DFT results

We ran r2SCAN+rVV10 on YCu2ScTe4 (P3m1, #156) and found that its formation energy from the elements is -0.96 eV/atom.

When the cubic Si(110)/rhombohedral RbTbSe2(10-14) heterointerface is calculated with r2SCAN+rVV10 with HSE06 band edges (remark: 4f levels left out), the VBO (Si − RbTbSe2) is 1.09 eV and the CBO (Si − RbTbSe2) is -0.337 eV.

When W2CoPt9 (P4/mmm, #123) is calculated with DFT-r2SCAN, the cell volume per atom is 15.1 Å3/atom.

When RbLiZnF6 (P312, #149) (+0.75% uniaxial deformation along [0001]) is calculated with PET-OMAD-S (machine-learned potential), the frequency of the lowest Γ-point optical mode (negative values denote imaginary frequencies) is 64.01 cm-1.